1. Ca<sub>6</sub>HfO<sub>8</sub> [Fm-3m]: r2SCAN meta-GGA isochoric heat capacity C<sub>V</sub> at T = 50 K 32 J/(mol K), isochoric heat capacity C<sub>V</sub> at T = 100 K 117 J/(mol K), isochoric heat capacity C<sub>V</sub> at T = 200 K 250 J/(mol K), isochoric heat capacity C<sub>V</sub> at T = 298 K 308 J/(mol K), isochoric heat capacity C<sub>V</sub> at T = 600 K 356 J/(mol K), isochoric heat capacity C<sub>V</sub> at T = 1000 K 368 J/(mol K)
2. La<sub>2</sub>AuZn<sub>3</sub>Al<sub>4</sub> [P-4m2]: r2SCAN meta-GGA distance to the convex hull 32 meV per atom, cohesive energy of the solid 3.57 eV atom⁻¹, electronic density of states at the Fermi level N(E<sub>F</sub>) 0.33 per eV per atom, bare linear specific-heat coefficient γ<sub>b</sub> 7.8 mJ/(mol K²), crystal density 6.43 g/cc, energy of formation including the spin-orbit interaction -0.570 eV atom⁻¹
3. MgAg<sub>5</sub>Sn [C2/c]: r2SCAN meta-GGA distance to the convex hull 67 meV per atom, cohesive energy of the solid 2.77 eV atom⁻¹, electronic density of states at the Fermi level N(E<sub>F</sub>) 0.28 per eV per atom, bare linear specific-heat coefficient γ<sub>b</sub> 4.62 mJ/(mol K²), crystal density 8.62 g/cc, energy of formation including the spin-orbit interaction -0.008 eV atom⁻¹
4. Nb5Ga [Cmmm]: r2SCAN meta-GGA distance to the convex hull 38 meV per atom, cohesive energy of the solid 5.98 eV atom⁻¹, electronic density of states at the Fermi level N(E<sub>F</sub>) 0.85 per eV per atom, bare linear specific-heat coefficient γ<sub>b</sub> 11.94 mJ/(mol K²), crystal density 8.46 g/cc
5. CaScB<sub>12</sub> [P4/mmm]: r2SCAN meta-GGA distance to the convex hull 70 meV per atom, cohesive energy of the solid 6.11 eV atom⁻¹, electronic density of states at the Fermi level N(E<sub>F</sub>) 0.10 per eV per atom, bare linear specific-heat coefficient γ<sub>b</sub> 3.2 mJ/(mol K²), crystal density 2.60 g/cc
6. (100)-oriented Nb<sub>2</sub>MoGa<sub>2</sub> surface [P4/mbm], thickness t = 10.1 Å: PBEsol+DMFT electronic specific heat coefficient 10.225 mJ/(mol K²)
7. Ti<sub>2</sub>VAu [P4<sub>2</sub>/mmc]: PBEsol+DMFT electronic specific heat coefficient 11.560 mJ/(mol K²)
8. Fe<sub>3</sub>Sn<sub>2</sub> [R-3m], at a pressure of 3 GPa: PBEsol+DMFT electronic specific heat coefficient 112.05 mJ/(mol K²)
9. Cu<sub>3</sub>CdSbS<sub>5</sub> [P-4]: PET-MAD, harmonic, at constant volume, on a structure that the potential relaxed and DFT didn't harmonic heat capacity at 298 K by a learned potential 230 J/(mol K)
10. Fe₂NdGe₂ [I4/mmm, No. 139]: r2SCAN meta-GGA distance to the convex hull 6 meV per atom, electronic density of states at the Fermi level N(E<sub>F</sub>) 0.42 per eV per atom, bare linear specific-heat coefficient γ<sub>b</sub> 5.00 mJ/(mol K²), crystal density 7.59 g/cc, net non-4f magnetic moment 5.36 μB per formula unit
11. TiV<sub>6</sub>Mo<sub>3</sub> [P2<sub>1</sub>/m]: r2SCAN meta-GGA distance to the convex hull 29 meV per atom, cohesive energy of the solid 5.03 eV atom⁻¹, electronic density of states at the Fermi level N(E<sub>F</sub>) 1.03 per eV per atom, bare linear specific-heat coefficient γ<sub>b</sub> 24.2 mJ/(mol K²), crystal density 7.44 g/cc
12. Y<sub>2</sub>In<sub>3</sub> [Cmce]: r2SCAN meta-GGA distance to the convex hull 123 meV per atom, cohesive energy of the solid 3.59 eV atom⁻¹, electronic density of states at the Fermi level N(E<sub>F</sub>) 0.71 per eV per atom, bare linear specific-heat coefficient γ<sub>b</sub> 8.30 mJ/(mol K²), crystal density 6.45 g/cc
13. Y<sub>3</sub>RhGa<sub>3</sub> [C2/m]: r2SCAN meta-GGA distance to the convex hull 16 meV per atom, cohesive energy of the solid 4.58 eV atom⁻¹, electronic density of states at the Fermi level N(E<sub>F</sub>) 0.45 per eV per atom, bare linear specific-heat coefficient γ<sub>b</sub> 7.49 mJ/(mol K²), crystal density 6.26 g/cc
14. RbAlSe<sub>2</sub> [Fddd]: r2SCAN+rVV10 isochoric heat capacity C<sub>V</sub> at T = 50 K 45.6 J/(mol K), isochoric heat capacity C<sub>V</sub> at T = 100 K 67.6 J/(mol K), isochoric heat capacity C<sub>V</sub> at T = 200 K 86.0 J/(mol K), isochoric heat capacity C<sub>V</sub> at T = 298 K 92.8 J/(mol K), isochoric heat capacity C<sub>V</sub> at T = 600 K 98.0 J/(mol K), isochoric heat capacity C<sub>V</sub> at T = 1000 K 99.2 J/(mol K)
15. PtCd<sub>2</sub>Ga [P6<sub>3</sub>/mmc]: r2SCAN meta-GGA distance to the convex hull 0.0 meV per atom, cohesive energy of the solid 3.08 eV atom⁻¹, electronic density of states at the Fermi level N(E<sub>F</sub>) 0.18 per eV per atom, bare linear specific-heat coefficient γ<sub>b</sub> 1.72 mJ/(mol K²), crystal density 10.97 g/cc, energy of formation including the spin-orbit interaction -0.404 eV atom⁻¹
16. Lu3Rh9Sn3Si2 [P-62m]: r2SCAN meta-GGA distance to the convex hull 0.0 meV per atom, cohesive energy of the solid 5.71 eV atom⁻¹, electronic density of states at the Fermi level N(E<sub>F</sub>) 0.19 per eV per atom, bare linear specific-heat coefficient γ<sub>b</sub> 7.7 mJ/(mol K²), crystal density 11.02 g/cc, energy of formation including the spin-orbit interaction -0.934 eV atom⁻¹
17. La<sub>2</sub>Pd<sub>4</sub>Pt<sub>2</sub>B [I4/mmm]: r2SCAN meta-GGA distance to the convex hull 6 meV per atom, cohesive energy of the solid 5.50 eV atom⁻¹, electronic density of states at the Fermi level N(E<sub>F</sub>) 0.48 per eV per atom, bare linear specific-heat coefficient γ<sub>b</sub> 10.17 mJ/(mol K²), crystal density 11.61 g/cc, energy of formation including the spin-orbit interaction -0.839 eV atom⁻¹
18. (10-10)-oriented Ti<sub>5</sub>Co surface [P6<sub>3</sub>/mmc], thickness t = 4.7 Å: PBEsol+DMFT electronic specific heat coefficient 32.844 mJ/(mol K²)
19. PdNi2AuIn6 [Pm]: PBEsol+DMFT electronic specific heat coefficient 6.69 mJ/(mol K²)
20. CaNiAsN [P4/nmm]: PBEsol+DMFT electronic specific heat coefficient 3.300 mJ/(mol K²)
21. Co<sub>2</sub>SiP [P2<sub>1</sub>/c]: r2SCAN meta-GGA distance to the convex hull 0.0 meV per atom, cohesive energy of the solid 4.89 eV atom⁻¹, electronic density of states at the Fermi level N(E<sub>F</sub>) 0.17 per eV per atom, bare linear specific-heat coefficient γ<sub>b</sub> 1.56 mJ/(mol K²), crystal density 6.50 g/cc
22. Nb<sub>7</sub>Co<sub>6</sub> μ phase: r2SCAN meta-GGA distance to the convex hull 41 meV per atom, cohesive energy of the solid 5.72 eV atom⁻¹, electronic density of states at the Fermi level N(E<sub>F</sub>) 0.94 per eV per atom, bare linear specific-heat coefficient γ<sub>b</sub> 28.7 mJ/(mol K²), crystal density 8.92 g/cc
23. MgPd<sub>3</sub>Au<sub>4</sub> [C222]: r2SCAN meta-GGA distance to the convex hull 17 meV per atom, cohesive energy of the solid 3.78 eV atom⁻¹, electronic density of states at the Fermi level N(E<sub>F</sub>) 0.34 per eV per atom, bare linear specific-heat coefficient γ<sub>b</sub> 6.40 mJ/(mol K²), crystal density 14.38 g/cc, energy of formation including the spin-orbit interaction -0.320 eV atom⁻¹
24. (001)-oriented CaNi<sub>4</sub>Si<sub>6</sub> surface [I-42m], thickness t = 8.4 Å: PBEsol+DMFT electronic specific heat coefficient 8.73 mJ/(mol K²)